First-principles data

Q: What does full matrix elements in PBEsol, on HSE06's bands give for Li2MgO2 [P-3m1, No. 164]?
A: The electron mobility from full matrix elements is 120 cm²/(V s).